Computed values

crystal & symmetry & functional & result \\
\hline
NbPdPt intermetallic & Cmcm, No. 63 & r2SCAN & bulk resistivity times mean free path along the axis where the product is largest 21.3 ×10⁻¹⁶ Ω m² \\
Ca1 Cu2 Ge1 Si1 & I4mm, No. 107 & r2SCAN & bulk resistivity times mean free path along the axis where the product is largest 14.3 ×10⁻¹⁶ Ω m² \\
ZrTiCo & P21/m & r2SCAN & bulk resistivity times mean free path along the axis where the product is largest 34.1 ×10⁻¹⁶ Ω m² \\
AmAgZnP2 (americium silver zinc phosphide) & P3m1, No. 156 & r2SCAN & bulk resistivity times mean free path along the axis where the product is largest 25.1 ×10⁻¹⁶ Ω m²; transport spin polarization 86 % \\
TiNi15Sn4 intermetallic & P4/mmm, No. 123 & r2SCAN & bulk resistivity times mean free path along the axis where the product is largest 40.1 ×10⁻¹⁶ Ω m² \\
GaVS2 (gallium vanadium sulfide) & P-6m2, No. 187 & r2SCAN & bulk resistivity times mean free path along the axis where the product is largest 37.9 ×10⁻¹⁶ Ω m² \\
AgCuSn2Te4 (silver copper tin telluride) & Fmm2, No. 42 & r2SCAN+rVV10 & bulk resistivity times mean free path along the axis where the product is largest 120 ×10⁻¹⁶ Ω m² \\
K2LaPaTe4 (potassium lanthanum protactinium telluride) & P2/m, No. 10 & r2SCAN+rVV10 & bulk resistivity times mean free path along the axis where the product is largest 760 ×10⁻¹⁶ Ω m² \\
Co2P (dicobalt phosphide) & Pm, No. 6 & r2SCAN & bulk resistivity times mean free path along the axis where the product is largest 189 ×10⁻¹⁶ Ω m² \\
Rh3 Sb2 Te2 & P21/c, No. 14 & r2SCAN & bulk resistivity times mean free path along the axis where the product is largest 52.4 ×10⁻¹⁶ Ω m² \\
La3RhAl intermetallic & C2/m, No. 12 & r2SCAN & bulk resistivity times mean free path along the axis where the product is largest 30.8 ×10⁻¹⁶ Ω m² \\
NiRh5Ga4 intermetallic & P4/mmm, No. 123 & r2SCAN & bulk resistivity times mean free path along the axis where the product is largest 30.9 ×10⁻¹⁶ Ω m²; transport spin polarization 39 % \\
Rh2PtZn intermetallic & I-4m2, No. 119 & r2SCAN & bulk resistivity times mean free path along the axis where the product is largest 22.0 ×10⁻¹⁶ Ω m² \\
BaPdAu2 intermetallic & R-3m, No. 166 & r2SCAN & bulk resistivity times mean free path along the axis where the product is largest 41.5 ×10⁻¹⁶ Ω m² \\
SrAuZn2Si (strontium gold zinc silicide) & Imm2, No. 44 & r2SCAN & bulk resistivity times mean free path along the axis where the product is largest 16.7 ×10⁻¹⁶ Ω m² \\
SrAg2BiSb (strontium silver bismuth antimonide) & P4/nmm, No. 129 & r2SCAN+rVV10 & bulk resistivity times mean free path along the axis where the product is largest 205 ×10⁻¹⁶ Ω m² \\
PdPt3Ge4 (palladium platinum germanide) & Pm, No. 6 & r2SCAN & bulk resistivity times mean free path along the axis where the product is largest 22.6 ×10⁻¹⁶ Ω m² \\
La2Mg3Ni2In & Cm & r2SCAN & bulk resistivity times mean free path along the axis where the product is largest 54.0 ×10⁻¹⁶ Ω m² \\
Sc3Ga4 intermetallic & Immm, No. 71 & r2SCAN & bulk resistivity times mean free path along the axis where the product is largest 60.3 ×10⁻¹⁶ Ω m² \\
Lu5Pd2In4 intermetallic & Pbam, No. 55 & r2SCAN & bulk resistivity times mean free path along the axis where the product is largest 44.9 ×10⁻¹⁶ Ω m² \\
Sb2 Sc5 Te2 & Cmce, No. 64 & r2SCAN & bulk resistivity times mean free path along the axis where the product is largest 33.6 ×10⁻¹⁶ Ω m²; transport spin polarization -3 % \\
WRh6Sn intermetallic & P4/mmm, No. 123 & r2SCAN & bulk resistivity times mean free path along the axis where the product is largest 15.3 ×10⁻¹⁶ Ω m² \\
Ir5Al intermetallic & Cmmm, No. 65 & r2SCAN & bulk resistivity times mean free path along the axis where the product is largest 16.0 ×10⁻¹⁶ Ω m² \\
PdCuAg2 intermetallic & P4/mmm, No. 123 & r2SCAN & bulk resistivity times mean free path along the axis where the product is largest 10.7 ×10⁻¹⁶ Ω m² \\